YSn₂Ge(0 1 0) surface in No. 63 by the study of adsorption in HSE06 (starting from r2SCAN's structures) => E_ads(O) from HSE06 0.89 eV
NaHf₃TaC₃Se₂(0001) surface in No. 160 by the study of adsorption in HSE06 (starting from r2SCAN's structures) (remark: on one of two sides that nearly tie) => E_ads(O) from HSE06 1.98 eV